With r²SCAN, we obtain for AsNi2Sn (space group Pmmn) a unscreened plasma energy of free electrons of 5.75 eV, a least unscreened plasma energy over polarisations of 5.11 eV, a lowest plasmon of 18.00 eV, a plasmonic quality −ε1/ε2 at 633 nm of 0.32, a sunlight absorbed by an opaque piece of 37 % and a daylight through a 10 nm film of 32 %.
With r²SCAN, we obtain for Al2La3Si2 (space group Immm) a bulk modulus of 68 GPa.
With HSE, we obtain for a (010)-oriented CoGa2Mg surface (space group P21/c) (thickness t = 10.7 Å) a density of states within about 0.2 eV of the Fermi level of 0.334 states/eV per atom.
With r²SCAN+rVV10, we obtain for Bi8Pt3Sr4 (space group P-4m2) an absorption of a small sphere in water (400 to 700 nm) of 32 μm²/μm³ and an absorption of a small sphere in water (700 to 1350 nm) of 5.4 μm²/μm³.
Calculations on Ba2CoO6Ta (space group I4/mmm) with HSE yield a calculated band gap of 2.60 eV.
With r²SCAN, we obtain for Bi2LiO6Pt (space group P21/c) a resistivity times mean free path along worst axis of 60.3 ×10⁻¹⁶ Ω m² and a spin polarisation of current of -21 %.
Calculations on K3ClF6 (space group P21/c) with r²SCAN yield a calculated least direct gap of 3.32 eV.
With r²SCAN, we obtain for Bi2TaTi4 (space group I4/mcm) a quadrupole coupling size (Ta) of 933 MHz, a highest NQR line (Ta) of 180 MHz, a field gradient Vzz (Bi) of 26.3 ×10²¹ V/m², a field gradient's asymmetry (Bi) of 0.57, a quadrupole coupling size (Bi) of 268 MHz and a highest NQR line (Bi) of 43.4 MHz.
Calculations on Bi2ClDyO4 (space group P4/mmm) with r²SCAN yield a field gradient Vzz (Bi) of -25.7 ×10²¹ V/m², a field gradient's asymmetry (Bi) of 0.00, a quadrupole coupling size (Bi) of 262 MHz, a highest NQR line (Bi) of 43.7 MHz, a field gradient Vzz (O) of 6.54 ×10²¹ V/m² and a field gradient's asymmetry (O) of 0.95.
Calculations on Ti2Pd2Cu3 (space group C2/m) with r²SCAN yield a states at the Fermi level per eV per atom of its element (Ti 3d) of 1.09, a states at the Fermi level per eV per atom of its element (Pd 4d) of 0.15 and a states at the Fermi level per eV per atom of its element (Cu 3d) of 0.11.
With r²SCAN, we obtain for GeNi6Te2 (space group I4mm) a resistivity times mean free path along worst axis of 43.1 ×10⁻¹⁶ Ω m² and a spin polarisation of current of 18 %.
Calculations on triclinic HfZrO4(001) [baddeleyite (001)] grown on rhombohedral Bi2GeTe4(0001) with r²SCAN+rVV10 yield a work of separation of 0.35 J/m², a shortest distance across of 3.04 Å and an interface dipole of 0.28 eV.